## monoclinic Y₂Se₃ [P2₁/m]
r2SCAN+rVV10 results
me*: 0.79 m_0

## Sr2PtO4 [Imma]
PBEsol results
me*: 1.33 m_0

## C12H11Cl2MnN5O [Cc]
r2SCAN+rVV10 results
me*: 3.60 m_0

## C14H22N8O12 [P-1]
r2SCAN+rVV10 results
me*: 11.00 m_0

## tetragonal K₂CdSiSe₄ [I4̄2m]
PBEsol results
remark: doubtful
me*: 0.46 m_0

## tetragonal Cd₃Zn₂S₃Te₂ [I4̄m2]
PBEsol results
me*: 0.08 m_0

## monoclinic Ge₂SiF₈ [C2/m]
r2SCAN+rVV10 results
me*: 1.10 m_0

## monoclinic GaAl₃N₄ [C2/m]
TASK results
me*: 0.44 m_0